Computed values

cubic CuMgP (F-43m) / DFT (PBEsol) / unit cell volume: 192.1 Å³ / number of atoms in the cell: 12
hexagonal HfGdB4 (P6/mmm) / DFT (r2SCAN) / unit-cell volume: 66.42 Å³ / number of formula units Z: 1
purple plague (AuAl2) (Fm-3m) / DFT (PBEsol) / unit cell volume: 216.3 Å³ / number of atoms in the cell: 12
tetragonal In2YLa9 (P4/mmm) / DFT (r2SCAN) / unit cell volume: 411.1 Å³ / number of atoms in the cell: 12 / volume per atom: 34.26 Å³
orthorhombic Au5Nb (Cmmm) / DFT (PBEsol) / unit-cell volume: 205.7 Å³ / number of formula units Z: 2
alpha-Zr (P63/mmc) / DFT (PBEsol) / volume of the unit cell (2 atoms): 44.98 Å³ / volume per atom: 22.49 Å³
NiAs-type SnAu / PBEsol+D3(BJ) / cell volume (Z = 2): 86.95 Å³
Pb4SnS3Se2 (Imm2) / DFT (PBEsol) / cell volume: 528.0 Å³ / number of formula units Z: 2
A15 V3Ir (Pm-3n) / PET-MAD-S 1.6 (machine-learned potential) / conventional cell volume: 107.4 Å³ / number of formula units Z: 2 / volume per atom: 13.42 Å³
monoclinic ThTl2Te3 (C2/m) / DFT (r2SCAN) / unit-cell volume: 912.5 Å³ / number of atoms in the cell: 24 / volume per atom: 38.02 Å³
rhombohedral CdRbK3P2 (R3m) / DFT (r2SCAN) / volume of the conventional unit cell (hexagonal axes): 783.8 Å³ / number of formula units Z: 3 / volume per atom: 37.32 Å³
SnGe2SiSeS7 (P1) / PET-OMat-S (machine-learned potential) / conventional cell volume: 322.6 Å³ / number of formula units Z: 1
chalcopyrite beryllium silicon nitride (I-42d) / mBEEF / volume of the conventional unit cell (Z = 4): 132.3 Å³
Cd6SSe4Te (P3m1) / PET-MAD-S 1.6 (machine-learned potential) / conventional cell volume: 350.5 Å³ / number of formula units Z: 1
monoclinic HfSc3LuN4 (Cm) / DFT (PBEsol) / conventional cell volume (18 atoms): 233.6 Å³
monoclinic NbIn3S6 (Cm) / r2SCAN+rVV10 / volume of the conventional unit cell (Z = 8): 1779 Å³
MgCd3S4 (Amm2) / PET-MAD-S 1.6 (machine-learned potential) / conventional cell volume: 394.6 Å³ / number of formula units Z: 2
monoclinic Pd8Fe2Cr (C2/m) / DFT (r2SCAN) / cell volume: 319.4 Å³ / number of atoms in the cell: 22
GaV2N MAX phase / DFT (PBEsol) / cell volume V: 90.93 Å³ / number of formula units Z: 2
rhombohedral NbBiLi2O6 (R-3) / DFT (PBEsol) / cell volume (hexagonal axes, 30 atoms): 336.6 Å³ / volume per atom: 11.22 Å³
tetragonal Lu2SrS2H4 (I4/mmm) / CHGNet 0.3.0 (machine-learned potential) / volume of the unit cell (18 atoms): 261.6 Å³
C40 tantalum digermanide / DFT (LDA) / volume of the unit cell: 139.2 Å³ / number of formula units Z: 3 / volume per atom: 15.47 Å³
orthorhombic IrW3B3 (Cmcm) / DFT (r2SCAN) / unit cell volume: 309.4 Å³ / number of formula units Z: 4
orthorhombic Zn5S4Se (Imm2) / DFT (r2SCAN) / unit cell volume: 402.9 Å³ / number of formula units Z: 2
tetragonal AuRhHf (I4mm) / DFT (r2SCAN) / volume of the conventional unit cell: 103.5 Å³ / number of formula units Z: 2
tetragonal Al2MgGe3 (I4_1/amd) / DFT (r2SCAN) / volume of the unit cell: 426.5 Å³ / number of formula units Z: 4
tetragonal Rh2MnGe4 (P4/mmm) / SevenNet-l3i5 (machine-learned potential) / volume of the unit cell (Z = 1): 110.8 Å³
trigonal Sn2PdAu (P-3m1) / DFT (LDA) / cell volume V: 81.84 Å³ / number of atoms in the cell: 4
tetragonal CdPt3Sr2Sb4 (P-4m2) / DFT (r2SCAN) / unit cell volume (10 atoms): 243.1 Å³
hexagonal MoW3S8 (P-6m2) / GFN1-xTB (tight binding) (remark: doubtful: it relaxed to a cell whose proportions differ from the given one's by over 8%) / unit cell volume: 205.7 Å³ / number of formula units Z: 1 / volume per atom: 17.14 Å³
monoclinic Al3In2P2As3 (C2) / hybrid DFT (HSE06) / volume of the conventional unit cell: 476.6 Å³ / number of formula units Z: 2 / volume per atom: 23.83 Å³
trigonal ordered Rb0.5K0.5PbAs (P3m1) / DFT (r2SCAN) / volume of the unit cell: 206.8 Å³ / number of atoms in the cell: 6